Calculated properties

Crystal, Space group, Functional, Remark, Result
Ni(001) bonded to YAlO3(001), -, r2SCAN+rVV10, this method failed a lab check: a work of adhesion's change between two substrates, "separation work 1.77 J m⁻²; min(W_sep, 2γ_metal) 1.77 J m⁻²; contact angle 113 degrees"
orthorhombic Cl3P, No. 62, r2SCAN+rVV10, -, bulk modulus B 9 GPa